{"compound": "Bi3In5S12", "space_group": "C2/m, no. 12", "system": "manganese replacing indium, 4i Wyckoff site with reduced coordinates (0.4, 0, 0.01)", "method": "r2SCAN with HSE06 band edges", "number of unpaired spins in charge state +5": 3}
{"compound": "zircon-type CaCrO4", "system": "manganese replacing calcium", "method": "r2SCAN with HSE06 band edges", "number of unpaired spins in charge state +2": 3, "number of unpaired spins in charge state +1": 4, "number of unpaired spins in charge state 0": 5}
{"compound": "P2Te2O9", "space_group": "Cc", "system": "C on O's site, site 4a at 0.07 0.09 0.17", "method": "r2SCAN with HSE06 band edges", "remark": "further charges may be stable", "number of unpaired spins in charge state +4": 0.00, "number of unpaired spins in charge state +3": 1, "number of unpaired spins in charge state +2": 0.00, "number of unpaired spins in charge state 0": 2, "number of unpaired spins in charge state -1": 1, "number of unpaired spins in charge state -2": 0.00}
{"compound": "SrAl2GeO6", "space_group": "C2/c", "system": "F on O's site, site 8f at 0.18 0.02 0.08", "method": "r2SCAN with HSE06 band edges", "remark": "further charges may be stable", "number of unpaired spins in charge state +1": 0.00, "number of unpaired spins in charge state 0": 1}
{"compound": "Na3Sn2ClF6", "space_group": "R-3c, no. 167", "system": "fluorine vacancy", "method": "r2SCAN with HSE06 band edges", "number of unpaired spins in charge state +1": 0.00, "number of unpaired spins in charge state 0": 1, "number of unpaired spins in charge state -1": 0.00}
{"compound": "Na2Te2O5", "space_group": "C2/c, no. 15", "system": "oxygen self-interstitial", "method": "r2SCAN with HSE06 band edges", "remark": "further charges may be stable", "number of unpaired spins in charge state 0": 0.00, "number of unpaired spins in charge state -1": 1, "number of unpaired spins in charge state -2": 0.00}
{"compound": "InPS4", "space_group": "I-4, no. 82", "system": "manganese replacing indium", "method": "r2SCAN with HSE06 band edges", "number of unpaired spins in charge state +1": 3, "number of unpaired spins in charge state 0": 4, "number of unpaired spins in charge state -1": 5}
{"compound": "Sr2SnO4", "space_group": "Cmce, no. 64", "system": "chromium replacing tin", "method": "r2SCAN with HSE06 band edges", "number of unpaired spins in charge state +2": 0.00, "number of unpaired spins in charge state +1": 1, "number of unpaired spins in charge state 0": 2, "number of unpaired spins in charge state -1": 3}